DFT results

Al3AsSe3 [Cm], at 600 K by r²SCAN+rVV10 → cubic forces at classical thermal displacements percent of harmonic 24, four phonon percent of heat carrying phonons scattering 21, tunnelling percent of conductivity 2
B6Ba7O18Sn [R-3, rhombohedral], calculated at 600 K by r2SCAN → cubic forces at classical thermal displacements percent of harmonic 20, four phonon percent of heat carrying phonons scattering 20, tunnelling percent of conductivity 51
ScHBrCl [P63mc], at 600 K by r²SCAN+rVV10 → cubic forces at classical thermal displacements percent of harmonic 25, four phonon percent of heat carrying phonons scattering 9, tunnelling percent of conductivity 2
AlCr3Mn2S8 [R-3m, rhombohedral], calculated at 600 K by r2SCAN → cubic forces at classical thermal displacements percent of harmonic 23, four phonon percent of heat carrying phonons scattering 8, tunnelling percent of conductivity 5
CaCu3Ga2O12Sb2 [Pn-3, cubic], calculated at 600 K by r2SCAN → cubic forces at classical thermal displacements percent of harmonic 20, four phonon percent of heat carrying phonons scattering 9, tunnelling percent of conductivity 22
LuO6V2 [P-1, triclinic], calculated at 600 K by r²SCAN+U → cubic forces at classical thermal displacements percent of harmonic 21, four phonon percent of heat carrying phonons scattering 12, tunnelling percent of conductivity 27
AlO8VW2 [P2/c, monoclinic], calculated at 600 K by r²SCAN+U → cubic forces at classical thermal displacements percent of harmonic 20, four phonon percent of heat carrying phonons scattering 6, tunnelling percent of conductivity 13
C2LaLiN4 [P21/m, monoclinic], calculated at 300 K by r2SCAN → cubic forces at classical thermal displacements percent of harmonic 16
O8P2SnSr [C2/c, monoclinic], calculated at 300 K by r2SCAN → cubic forces at classical thermal displacements percent of harmonic 13, four phonon percent of heat carrying phonons scattering 11, tunnelling percent of conductivity 12
CoInO6Sr3 [R-3c, rhombohedral], calculated at 600 K by r²SCAN+U → cubic forces at classical thermal displacements percent of harmonic 20, four phonon percent of heat carrying phonons scattering 7, tunnelling percent of conductivity 15
InLaS3Zn [Pnma, orthorhombic], calculated at 300 K by r2SCAN → cubic forces at classical thermal displacements percent of harmonic 22, four phonon percent of heat carrying phonons scattering 22, tunnelling percent of conductivity 28
Ba3Bi4Sc2 [C2/m, monoclinic], calculated at 300 K by r²SCAN+rVV10 → cubic forces at classical thermal displacements percent of harmonic 22, four phonon percent of heat carrying phonons scattering 11, tunnelling percent of conductivity 5